{"formula": "Eu₂Ga₃Ge", "sg": "P6/mmm", "xc": "r2SCAN", "total spin moment [μB/formula unit]": 14.2}